{"formula": "La4GeSi", "sg": "Pmmn", "xc": "r²SCAN", "nearest neighbours (La–Ge) [Å]": 3.01, "nearest neighbours (La–La) [Å]": 3.09, "nearest neighbours (La–Si) [Å]": 3.15}
{"formula": "Ge3Si13", "sg": "P1", "case": "arsenic atom occupying a germanium lattice site, site 1a at 0.87 0.55 0.73, in the growth that favours it most", "xc": "r²SCAN with HSE06 band edges", "remark": "further charges may be stable", "formation energy with Fermi level at valence band top (charge +1) [eV]": -0.18, "formation energy with Fermi level at valence band top (charge 0) [eV]": 0.90}
{"formula": "Eu2GeB2O8", "sg": "Pbcn", "xc": "r²SCAN", "elastic constant (C44) [GPa]": 69.3, "elastic constant (C55) [GPa]": 69.0, "elastic constant (C66) [GPa]": 77.5}
{"formula": "beta-Ga2O3", "sg": "C2/m", "case": "interstitial O next to interstitial O", "xc": "HSE", "remark": "O_i–O_i(-4) may not be converged", "transition level above valence band (-2/-4) [eV]": 3.87, "transition level below conduction band (-2/-4) [eV]": 0.31}